[rev-vdW-DF2] Ir2CaSrSi2 (#99): unit cell volume = 126.1 Å³, number of formula units Z = 1
[r²SCAN] Ni2CoSi6 (#139): unit cell volume = 228.6 Å³, number of formula units Z = 2
[r²SCAN] CaLiRb2F6 (#123): unit cell volume (Z = 1) = 158.1 Å³, volume per atom = 15.81 Å³
[PBEsol] ZrCsI3 (#194): unit cell volume (10 atoms) = 379.4 Å³, volume per atom = 37.94 Å³
[MACE-MPA-0+D3(BJ) (machine-learned potential)] Hf2CaSrO6 (#99): unit cell volume = 139.4 Å³, number of formula units Z = 1
[SevenNet-0 (machine-learned potential)] Co4TiNb (#216): unit cell volume (Z = 4) = 300.6 Å³
[r²SCAN] Ag4TeO5 (#87): unit cell volume = 274.9 Å³, number of formula units Z = 2, volume per atom = 13.75 Å³
[r²SCAN+rVV10] CuI (P4/nmm): unit cell volume = 104.7 Å³, number of atoms in the cell = 4
[PBE] Ba3HfZr2O9 (Cmmm): unit cell volume = 449.8 Å³, number of atoms in the cell = 30
[MACE-MPA-0 (machine-learned potential)] InCoRe (#107): unit cell volume = 89.62 Å³, number of formula units Z = 2
[r²SCAN] HfTi3O8 (P-1): unit cell volume = 245.3 Å³, number of atoms in the cell = 24
[HSE06] MgZrCu (P4/nmm): unit cell volume (6 atoms) = 113.7 Å³, volume per atom = 18.95 Å³
[r²SCAN+D4] SbAsF6 (#160): unit cell volume (hexagonal axes) = 403.2 Å³, number of formula units Z = 3
[r²SCAN] PdMgP (#62): unit cell volume (Z = 4) = 187.8 Å³, volume per atom = 15.65 Å³
[optB88-vdW] AlInAsSb (#123): unit cell volume = 98.68 Å³, number of formula units Z = 1
[r²SCAN+rVV10] Ta2PbBaO6 (#123): unit cell volume = 134.2 Å³, number of atoms in the cell = 10
[SCAN] PtRh3 (#139): unit cell volume (Z = 2) = 110.5 Å³
[MACE-MPA-0 (machine-learned potential)] In4PN3 (#215): unit cell volume = 144.0 Å³, number of formula units Z = 1, volume per atom = 18.01 Å³
[LDA] Ca6SiGeO2 (#123): unit cell volume = 195.1 Å³, number of formula units Z = 1, volume per atom = 19.51 Å³
[HSE06] AlSbO4 (#109): unit cell volume = 243.8 Å³, number of formula units Z = 4, volume per atom = 10.16 Å³
[HSE06] GaLaCaS4 (#11): unit cell volume (14 atoms) = 330.7 Å³
[HSE06] Ni4Nb4SiGe3 (#107): unit cell volume = 334.6 Å³, number of formula units Z = 2
[r²SCAN] EuAsO3 (P21/m): unit cell volume (10 atoms) = 135.8 Å³
[r²SCAN+rVV10] MnPS3 (#12): unit cell volume (20 atoms) = 406.9 Å³
[PBEsol] BaRuGa3 (I4mm): unit cell volume (Z = 2) = 222.1 Å³, volume per atom = 22.21 Å³
[r²SCAN] Nb2Ta2CN (#156): unit cell volume = 82.37 Å³, number of atoms in the cell = 6, volume per atom = 13.73 Å³
[r²SCAN] Cs2BiH (Pnma): unit cell volume (Z = 4) = 713.1 Å³, volume per atom = 44.57 Å³
[PBE+D3(BJ)] Mn5SbO12 (#12): unit cell volume = 408.4 Å³, number of formula units Z = 2
[Stillinger-Weber (force field)] Cd5SSe3Te (#160): unit cell volume (hexagonal axes, 30 atoms) = 847.1 Å³
[HSE06] Cu7Ni (#139): unit cell volume = 187.7 Å³, number of formula units Z = 2
[HISS] GaFeGe (#129): unit cell volume (Z = 2) = 82.92 Å³, volume per atom = 13.82 Å³
[r²SCAN] GaIrEu2 (#38): unit cell volume = 203.2 Å³, number of formula units Z = 2